DFT results

HoUSe4 (C2/m) by r2SCAN+rVV10 -> net moment without 4f moments 0.00 μB per formula unit